r2SCAN predicts that O5 P1 Re1 (C2/c) has a Pugh ratio (K/G) of 1.57, a longitudinal speed of sound of 5.38 km s⁻¹, a shear wave velocity of 3.16 km s⁻¹, an average speed of sound of 3.50 km s⁻¹, a Debye temperature TD of 426 K and a theoretical minimum κL of 1.1 W/mK.
HSE06 gives Ba2 Bi3 O9 Rb1 (P3̄m1) a theoretical Eg^SOC of 0.00 eV.
r2SCAN gives a disordered solid solution of Sc₀.₂₅Mg₀.₇₅Pd₃ (Pm3̄m) a formation energy of -0.56 eV/atom.
r2SCAN predicts that the Ge/Si(001) heterojunction with Al on an interfacial Ge or Si site (areal density 0.84 × 10¹⁴ cm⁻²) has a solute segregation energy ΔE_seg referenced to a bulk-like site in Si of -0.58 eV and a solute segregation energy ΔE_seg referenced to a bulk-like site in Ge of 0.10 eV.
r²SCAN and r²SCAN+rVV10 predicts that Ga1 P1 S1 Si1 (P3m1) has a total (electronic + ionic) dielectric constant of 8.6.
r2SCAN gives Pt1 Rh3 Sn4 (Pm) an average Bader volume per Rh atom of 19.2 Å3, an average Bader volume per Pt atom of 22.2 Å3 and an average Bader volume per Sn atom of 18.1 Å3.
r2SCAN predicts that KPuN2 (R-3m) has an absolute value of eQV_zz/h at the nitrogen nucleus of 0.334 MHz and a frequency of the uppermost N NQR line of 0.251 MHz.
r2SCAN predicts that F7 Ir1 Li3 (Cm) has a formation energy of -2.47 eV/atom.
HSE06 predicts that Bi8 Ni8 Pr7 Zr1 (F4̄3m) has a V/N of 23.7 A^3/atom.
r2SCAN predicts that Ge3 Ni5 Sr1 (Cmcm) has a 4d-projected local density of states at the Fermi level per eV per strontium atom of 0.30, a 3d-projected local density of states at the Fermi level per eV per nickel atom of 0.52, a 4s-projected local density of states at the Fermi level per eV per germanium atom of 0.035 and a 4p-projected local density of states at the Fermi level per eV per germanium atom of 0.34.
r2SCAN predicts that the (111̄) Ge2 Hf1 O7 Sr1 surface (C2) (O-terminated, with O and Hf beneath and, on the other side, O-terminated, with Sr beneath) has an avg. surface energy γs of 1.39 J/m^2 and a directionally averaged mean tensile surface stress f of 1.4 N/m.
PBEsol predicts that Ti2TaGe (Fm-3m) (on the lattice of Ti2TaSn) has an e-ph coupling constant of 0.528 and an electronic MFP λe (T = 300 K) of 2.650 nm.
r2SCAN gives Co7 Cr3 Ga6 (P4̄m2) a shear modulus μ of 83 GPa and a Young's modulus of elasticity of 213 GPa.
r²SCAN+rVV10 gives Y6Si2Te3S (C2/m) an electron occupation of the 5p subshell per tellurium atom of 4.6, a DOS-weighted average of E − EF over occupied Te 5p states of -3.94 eV, an electron occupation of the 3p subshell per sulfur atom of 4.7 and a DOS-weighted average of E − EF over occupied S 3p states of -5.18 eV.
r²SCAN shifted to the HSE06 gap gives Bi2 Pt4 Sb2 Ti3 (I4̄2m) a theoretical E_onset − Eg of 0.69 eV, a direct absorption edge (α = 10 μm⁻¹) of 1.84 eV, an α at 589 nm (direct transitions only) of 30 per μm and a maximum theoretical PV efficiency for a 0.5-micrometer-thick absorber (direct absorption only) of 14.3 %.
HSE06 predicts that Tb3SbO7 (Cmcm) has a high-frequency dielectric constant of 3.80, a n of 1.95, a birefringence of 0.008, a reflectivity below the band gap of 0.104 and an electronic polarizability volume of 16.9 Å³ per formula unit.
r2SCAN predicts that Al5 Nb1 Ru6 (Immm) has an ε1 at 633 nm of 4.9 and an Im(ε) at 633 nm of 9.6.
r²SCAN+rVV10 predicts that Ca3 Sb2 Y1 (Immm) has a worst-axis ρ0λ of 237 ×10⁻¹⁶ Ω m².
r2SCAN gives Mo1 N4 Ti3 (Pm3̄m) a reflectance at 450 nm of 48 %, a reflectance at 550 nm of 75 %, a reflectance at 633 nm of 82 % and a reflectance at 650 nm of 83 %.
HSE06 predicts that the (100) orthorhombic BiFeO₃ surface (8.3 Å thin film) (remark: not the ground state) has a surface IP of 6.11 eV.
HSE06 predicts that C₁₈H₂₂N₈O₂S₂ (P1̄) has a theoretical Eg (direct) of 4.29 eV and a theoretical Eg^SOC of 4.19 eV.
r²SCAN+rVV10 with HSE06 band edges predicts that P63/mmc Ti(0001) on Fm-3m SrS(100), fit 2 (remark: this method failed a lab check: a barrier's change between two metals on one substrate) has an electron barrier height of 0.0587 eV and a hole barrier height of 3.36 eV.
r2SCAN predicts that Lu5Ir3 (P63/mcm) has a wavelength of the reflectance dip of 510 nm and a reflectance at the dip of 50 %.
r2SCAN gives Fe8 Ir1 (C2/m) a density of electronic states g(E) within roughly 0.4 eV on either side of the Fermi level of 0.621 states/eV per atom, a spin polarization P close to the Fermi level of -27.56 % and a largest on-site spin moment of 2.710 Bohr magnetons.